Calculated properties

Y₂MgPd₄Ge₃ (space group P4̄m2, No. 115)
functional: r2SCAN meta-GGA
principal component of the electric field gradient at the yttrium site: 3.26 ×10²¹ V/m²
EFG asymmetry (Y): 0.77
principal component of the electric field gradient at the magnesium site: -0.22 ×10²¹ V/m²
EFG asymmetry (Mg): 0.00
Mg quadrupolar coupling constant C_Q (absolute value): 1.04 MHz
max. NQR freq. (Mg): 0.312 MHz

Ac₂Fe₂Si₂C (space group C2/m, No. 12)
functional: r2SCAN meta-GGA
principal component of the electric field gradient at the carbon site: -2.58 ×10²¹ V/m²
EFG asymmetry (C): 0.08

Sr₂AgIn₂ (space group C2/m, No. 12)
functional: r2SCAN meta-GGA
principal component of the electric field gradient at the silver site: 6.49 ×10²¹ V/m²
EFG asymmetry (Ag): 0.49

NbWMo (space group C2/m, No. 12)
functional: r2SCAN meta-GGA
principal component of the electric field gradient at the molybdenum site: 0.23 ×10²¹ V/m²
EFG asymmetry (Mo): 0.41
Mo quadrupolar coupling constant C_Q (absolute value): 0.121 MHz
max. NQR freq. (Mo): 0.035 MHz

Ag₄Au₄Bi (space group I4/mmm, No. 139)
functional: r2SCAN meta-GGA
principal component of the electric field gradient at the silver site: 1.79 ×10²¹ V/m²
EFG asymmetry (Ag): 0.71
principal component of the electric field gradient at the bismuth site: -25.9 ×10²¹ V/m²
EFG asymmetry (Bi): 0.00
Bi quadrupolar coupling constant C_Q (absolute value): 264 MHz
max. NQR freq. (Bi): 44.1 MHz

Ca₂IrC₂ (space group P3̄m1, No. 164)
functional: r2SCAN meta-GGA
principal component of the electric field gradient at the calcium site: 3.40 ×10²¹ V/m²
EFG asymmetry (Ca): 0.00
Ca quadrupolar coupling constant C_Q (absolute value): 3.35 MHz
max. NQR freq. (Ca): 0.719 MHz
EFG asymmetry (C): 0.00

Sr₃Pd₂Ag₃ (space group Cmcm, No. 63)
functional: r2SCAN meta-GGA
principal component of the electric field gradient at the palladium site: 4.00 ×10²¹ V/m²
EFG asymmetry (Pd): 0.48
Pd quadrupolar coupling constant C_Q (absolute value): 63.9 MHz
max. NQR freq. (Pd): 18.4 MHz

TmPtP (space group P6̄m2, No. 187)
functional: r2SCAN meta-GGA
principal component of the electric field gradient at the phosphorus site: -4.33 ×10²¹ V/m²
EFG asymmetry (P): 0.00